Simulation summary

r²SCAN gives orthorhombic Pd1 Sn3 (space group Cmce) a volume of the unit cell (Z = 8) of 736.8 Å³. r²SCAN gives monoclinic O16 Sc7 Sr4 Y1 (space group Pm) a volume of the unit cell (28 atoms) of 356.9 Å³. vdW-DF3-opt2 predicts that rhombohedral Cd1 Mg1 O6 Sn2 (space group R3) has a volume of the unit cell (hexagonal axes) of 368.0 Å³, a number of formula units Z of 3 and a volume per atom of 12.27 Å³. rMS-RPBEl predicts that cubic Ca1 F8 Pb3 (space group Pm-3m) has a volume of the unit cell (Z = 1) of 206.7 Å³ and a volume per atom of 17.23 Å³. PBE predicts that cubic Cs2 F6 Hg1 Mn1 (space group Fm-3m) has a volume of the unit cell (Z = 4) of 895.3 Å³. optB88-vdW gives rhombohedral Al2 Ga1 Sb3 (space group R3) a volume of the unit cell (hexagonal axes) of 1091 Å³, a number of formula units Z of 6 and a volume per atom of 30.30 Å³. r²SCAN gives tetragonal In1 Pa2 Rh2 (space group P4/mbm) a volume of the unit cell (Z = 2) of 210.5 Å³. r²SCAN predicts that Zr2Ti5Al13 (space group P4/mmm) has a volume of the unit cell of 329.2 Å³ and a number of formula units Z of 1. r²SCAN gives rhombohedral Ni7 Ta2 Ti4 (space group R-3m) a volume of the unit cell (hexagonal axes, Z = 3) of 513.6 Å³. r2SCAN+U gives monoclinic Mn1 O6 Rb1 W1 Y1 (space group P21) a volume of the unit cell of 283.2 Å³, a number of formula units Z of 2 and a volume per atom of 14.16 Å³. r²SCAN predicts that tetragonal Au1 Ge4 Ni3 Y2 (space group P-4m2) has a volume of the unit cell (10 atoms) of 166.1 Å³. SevenNet-0 (machine-learned potential) gives rhombohedral Ca2 O1 Te1 (space group R-3m) a volume of the unit cell (hexagonal axes, Z = 3) of 274.5 Å³. PET-OMat-S (machine-learned potential) gives orthorhombic Bi1 Fe1 I1 (space group Pmn21) a volume of the unit cell of 147.4 Å³ and a number of atoms in the cell of 6. PET-OMAD-S (machine-learned potential) predicts that AlB2P3 (space group P3m1) has a volume of the unit cell of 85.08 Å³ and a number of atoms in the cell of 6. rVV10 predicts that hexagonal P1 W1 (space group P-6m2) has a volume of the unit cell (2 atoms) of 30.00 Å³. PET-OMat-S (machine-learned potential) predicts that orthorhombic Al1 As3 In2 (space group Imm2) has a volume of the unit cell (Z = 2) of 328.6 Å³.